At the OFR2 level, RuRhZnSn (F-43m) shows a unit cell volume of 236.0 Å³, a number of atoms in the cell of 16 and a volume per atom of 14.75 Å³. At the MACE-MPA-0 (machine-learned potential) level, Co4NiCu3 (P2) shows a unit cell volume of 90.49 Å³ and a number of formula units Z of 1. According to r²SCAN, TiAgAl (P6_3/mmc) has a unit cell volume of 98.88 Å³ and a number of atoms in the cell of 6. At the r2SCAN+SOC level, PtZn2Ga (P6_3/mmc) shows a unit cell volume (8 atoms) of 124.6 Å³. According to r²SCAN, NbMoGe4 (P4/mmm) has a unit cell volume (Z = 1) of 93.78 Å³ and a volume per atom of 15.63 Å³. According to PET-OMAD-S (machine-learned potential), cubic PbHfO3 (Pm-3m) has a unit cell volume (5 atoms) of 69.38 Å³ and a volume per atom of 13.88 Å³. According to r2SCAN+rVV10, IrPdAs4 (P2_1/c) has a unit cell volume (Z = 2) of 214.0 Å³ and a volume per atom of 17.83 Å³. According to PBE+D3, Ge7C (Cm) has a unit cell volume (Z = 2) of 329.3 Å³. At the PBEsol level, Ag4CuSi (P4/mmm) shows a unit cell volume (Z = 1) of 104.6 Å³. At the r2SCAN+rVV10 level, MgSnO (Pmmm) shows a unit cell volume of 1134 Å³ and a number of formula units Z of 25. At the MACE-MPA-0 (machine-learned potential) level, TiCu5 (F-43m) shows a unit cell volume (24 atoms) of 310.7 Å³. At the PET-OMAD-S (machine-learned potential) level, Ti3VC2As2 (P3m1) shows a unit cell volume (8 atoms) of 100.4 Å³. According to r2SCAN+rVV10, BaSnTe2F (P4/nmm) has a unit cell volume (Z = 2) of 291.0 Å³. At the PET-OMAD-S (machine-learned potential) level, Zn2SiGeP4 (Pm) shows a unit cell volume of 154.9 Å³, a number of formula units Z of 1 and a volume per atom of 19.36 Å³. According to r2SCAN+rVV10, C11H16Cl4 (P2_1) has a unit cell volume (Z = 2) of 631.8 Å³. At the r²SCAN level, Mg2Cd8S6TeSe3 (Pm) shows a unit cell volume of 537.6 Å³ and a number of formula units Z of 1.